Simulation summary

Calculations on NaBaIn2GaP4 in No. 111 with GGA-PBE yield a cell volume (Z = 1) of 257.6 Å³.
Calculations on BaInN in No. 129 with GGA-PBEsol yield a cell volume (Z = 2) of 138.4 Å³ and a volume per atom of 23.06 Å³.